Computed values

Compound	Space group	Theory	Result
Sc2NiCu	Fm-3m	r2SCAN meta-GGA	unscreened Drude ħω_p 5.65 eV; energy of the lowest plasmon mode 13.29 eV; plasmonic FOM (−Re ε/Im ε) at 633 nm 0.02; absorptance averaged over the solar spectrum in the opaque limit 40 %; daylight transmission at 10 nm thickness 44 %; interband ε2 averaged over 800–2500 nm 14
CaMg2Zn2Sn2	R-3m	r2SCAN meta-GGA	unscreened Drude ħω_p 3.43 eV; minimum Drude plasma frequency over polarization directions 2.52 eV; energy of the lowest plasmon mode 12.48 eV; interband absorption onset energy 0.40 eV; absorptance averaged over the solar spectrum in the opaque limit 41 %; daylight transmission at 10 nm thickness 11 %
Hf2CoZn	P4/mmm	r2SCAN meta-GGA	unscreened Drude ħω_p 2.51 eV; minimum Drude plasma frequency over polarization directions 1.87 eV; energy of the lowest plasmon mode 15.43 eV; absorptance averaged over the solar spectrum in the opaque limit 48 %; daylight transmission at 10 nm thickness 23 %; hyperbolic bandwidth 0.00 eV
BaMg5Ge2	Immm	r2SCAN meta-GGA	unscreened Drude ħω_p 1.88 eV; minimum Drude plasma frequency over polarization directions 1.60 eV; energy of the lowest plasmon mode 11.29 eV; absorptance averaged over the solar spectrum in the opaque limit 46 %; daylight transmission at 10 nm thickness 17 %; hyperbolic bandwidth 0.00 eV
SrMgIn	P4/nmm	r2SCAN meta-GGA	unscreened Drude ħω_p 3.83 eV; minimum Drude plasma frequency over polarization directions 1.89 eV; energy of the lowest plasmon mode 10.22 eV; plasmonic FOM (−Re ε/Im ε) at 633 nm 0.43; absorptance averaged over the solar spectrum in the opaque limit 42 %; daylight transmission at 10 nm thickness 28 %
Sr3Zn2	P4/mbm	r2SCAN meta-GGA	unscreened Drude ħω_p 2.75 eV; energy of the lowest plasmon mode 9.49 eV; plasmonic FOM (−Re ε/Im ε) at 633 nm 1.3; absorptance averaged over the solar spectrum in the opaque limit 31 %; daylight transmission at 10 nm thickness 51 %
Y2CuAs2	P6_3/mmc	r2SCAN meta-GGA	unscreened Drude ħω_p 3.29 eV; minimum Drude plasma frequency over polarization directions 2.66 eV; energy of the lowest plasmon mode 16.02 eV; absorptance averaged over the solar spectrum in the opaque limit 56 %; daylight transmission at 10 nm thickness 30 %; hyperbolic bandwidth 0.06 eV
LaY2ScSb4	P2/m	r2SCAN+rVV10	unscreened Drude ħω_p 1.91 eV; minimum Drude plasma frequency over polarization directions 1.85 eV; energy of the lowest plasmon mode 14.61 eV; absorptance averaged over the solar spectrum in the opaque limit 59 %; daylight transmission at 10 nm thickness 34 %; hyperbolic bandwidth 0.00 eV
Ni2PtCu	I4/mmm	r2SCAN meta-GGA	unscreened Drude ħω_p 5.48 eV; minimum Drude plasma frequency over polarization directions 5.09 eV; plasmonic FOM (−Re ε/Im ε) at 633 nm 0.67; absorptance averaged over the solar spectrum in the opaque limit 29 %; daylight transmission at 10 nm thickness 22 %; hyperbolic bandwidth 0.00 eV
Ca2Mg3Ag2	C2/m	r2SCAN meta-GGA	unscreened Drude ħω_p 5.08 eV; minimum Drude plasma frequency over polarization directions 4.26 eV; energy of the lowest plasmon mode 9.02 eV; plasmonic FOM (−Re ε/Im ε) at 633 nm 1.4; absorptance averaged over the solar spectrum in the opaque limit 21 %; daylight transmission at 10 nm thickness 39 %
ZrCoNiGa	F-43m	r2SCAN meta-GGA	unscreened Drude ħω_p 3.31 eV; energy of the lowest plasmon mode 15.68 eV; absorptance averaged over the solar spectrum in the opaque limit 51 %; daylight transmission at 10 nm thickness 23 %; interband ε2 averaged over 800–2500 nm 13
ErReB4	Pbam	r2SCAN meta-GGA	unscreened Drude ħω_p 2.63 eV; minimum Drude plasma frequency over polarization directions 2.07 eV; energy of the lowest plasmon mode 22.21 eV; absorptance averaged over the solar spectrum in the opaque limit 53 %; daylight transmission at 10 nm thickness 28 %; hyperbolic bandwidth 0.00 eV